Within r²SCAN, Nb₁₁Ti in Immm is found to have a V/N of 17.9 Å³ per atom.
Mn₂Ta₃ in R3̄m was studied in PBEsol, where its lowest optical-branch frequency at the BZ center (negative for an imaginary mode) equals 155.1 cm-1.